Calculated properties

r2SCAN+rVV10 predicts that C6H10N8O8Zn3 (P21/c) has a c-axis hole effective mass of 0.88 m₀.

DFT (r2SCAN) gives ThCr2Si2-type Zn2BaP2 a hole eff. mass (ab plane) of 0.94 m₀ and a c-axis hole effective mass of 0.20 m₀.

r2SCAN+rVV10 predicts that C4H3N5 (P21/c) has a hole mass along the b-axis of 8.2 m₀ and a hole effective mass at 19° from the normal to the bc plane of 16 m₀.

r2SCAN+rVV10 gives ScTlTe2 (P63/mmc) a hole eff. mass (ab plane) of 0.31 m₀ and a c-axis hole effective mass of 0.13 m₀.

DFT (r2SCAN) gives beta-Mg2SiO4 a hole effective mass along [100] of 0.85 m₀.

DFT (r2SCAN) predicts that UMgSr2O6 (P21/c) has a hole mass 6° off the c-axis of 4.2 m₀, a hole mass along the b-axis of 5.0 m₀ and a hole effective mass at 6° from the normal to the bc plane of 14 m₀.

r2SCAN+rVV10 predicts that SmOBr (P4/nmm) has a hole eff. mass (ab plane) of 2.1 m₀ and a c-axis hole effective mass of 1.6 m₀.

DFT (r2SCAN) predicts that TlIrMgH6 (P312) has a hole eff. mass (ab plane) of 1.6 m₀ and a c-axis hole effective mass of 0.28 m₀.

DFT (r2SCAN) gives La3O3Se (R-3) a hole eff. mass (ab plane) of 3.8 m₀ and a c-axis hole effective mass of 5.4 m₀.

DFT (r2SCAN) gives Pu2PaBa3O9 (C2/m) a hole mass along the b-axis of 47 m₀ and an effective hole mass 20° away from the [101] direction of 47 m₀.

r2SCAN+U gives PtFeLa2O6 (P-1) an effective hole mass 16° away from the [1−10] direction of 3.2 m₀, a hole effective mass at 16° from the normal to the ab plane of 5.0 m₀ and an effective hole mass 3° away from the [110] direction of 42 m₀.

r2SCAN+rVV10 gives BaIn2Te4 (I4/m) a hole eff. mass (ab plane) of 1.4 m₀ and a c-axis hole effective mass of 0.30 m₀.

DFT (r2SCAN) gives ordered LiGe0.5Si0.5S2 (Pmn21) a hole effective mass along [100] of 0.17 m₀, a hole mass along the b-axis of 1.4 m₀ and a c-axis hole effective mass of 12 m₀.

r2SCAN+U gives Ti11LaO20 (P-1) an effective hole mass 7° away from the [101] direction of 14 m₀ and a hole effective mass at 18° from the normal to the ac plane of 22 m₀.

r2SCAN+rVV10 gives KSr3Br7 (Cmcm) a hole mass along the b-axis of 0.55 m₀, a c-axis hole effective mass of 4.7 m₀ and a hole effective mass along [100] of 5.5 m₀.

DFT (r2SCAN) predicts that OsNaCsO4 (I-4) has a hole eff. mass (ab plane) of 22 m₀.

DFT (r2SCAN) predicts that PuPtMgO6 (P-31c) has a hole eff. mass (ab plane) of 14 m₀.

DFT (r2SCAN) gives TiNaRbO3 (C2/c) a hole mass 3° off the c-axis of 1.5 m₀, a hole effective mass at 3° from the normal to the bc plane of 6.6 m₀ and a hole mass along the b-axis of 21 m₀.

r2SCAN+U predicts that Mn2Ba3O8 (R-3m) has a hole eff. mass (ab plane) of 7.1 m₀ and a c-axis hole effective mass of 12 m₀.

r2SCAN+rVV10 predicts that K2NiVS4 (Fddd) has a hole effective mass along [100] of 2.4 m₀ and a hole mass along the b-axis of 13 m₀.

r2SCAN+rVV10 predicts that RbLiTcBr6 (P-31c) has a hole eff. mass (ab plane) of 24 m₀ and a c-axis hole effective mass of 38 m₀.

r2SCAN+rVV10 predicts that TlHgBrF2 (P21/m) has a hole mass 12° off the c-axis of 1.1 m₀, a hole mass along the b-axis of 1.9 m₀ and a hole effective mass at 12° from the normal to the bc plane of 10 m₀.

r2SCAN+U predicts that FeK2F5 (Pnma) has a hole mass along the b-axis of 15 m₀.

DFT (r2SCAN) predicts that SnAs2O4 (P21/c) has a hole mass along the b-axis of 0.59 m₀ and a c-axis hole effective mass of 1.1 m₀.

DFT (r2SCAN) gives Li6BrCl5 (C2/m) an effective hole mass 2° away from the [101] direction of 0.74 m₀, an effective hole mass 2° away from the [10−1] direction of 3.1 m₀ and a hole mass along the b-axis of 7.0 m₀.

DFT (r2SCAN) predicts that VNbLi2S4 (P-6m2) has a hole eff. mass (ab plane) of 0.99 m₀ and a c-axis hole effective mass of 2.7 m₀.

r2SCAN+rVV10 gives Pt3Fr2S4 (Fmmm) a hole mass along the b-axis of 1.4 m₀, a c-axis hole effective mass of 1.9 m₀ and a hole effective mass along [100] of 2.5 m₀.

r2SCAN+rVV10 predicts that SnScAgTe3 (P21/m) has a hole mass along the b-axis of 0.36 m₀, an effective hole mass 11° away from the [10−1] direction of 0.43 m₀ and an effective hole mass 20° away from the [101] direction of 0.91 m₀.

DFT (r2SCAN) gives LaIrH6 (R-3m) a hole eff. mass (ab plane) of 10 m₀ and a c-axis hole effective mass of 5.2 m₀.

r2SCAN+rVV10 predicts that NbOICl2 (C2) has a hole mass along the b-axis of 1.3 m₀, a hole effective mass at 19° from the normal to the ab plane of 7.6 m₀ and an effective hole mass along a direction 19° from the a axis of 9.4 m₀.

r2SCAN+rVV10 predicts that K8As2Te (Immm) has a hole effective mass along [100] of 2.1 m₀, a c-axis hole effective mass of 11 m₀ and a hole mass along the b-axis of 14 m₀.

r2SCAN+rVV10 predicts that C17H15ClO2 (P21) has a hole effective mass along [100] of 2.5 m₀ and a hole mass along the b-axis of 8.0 m₀.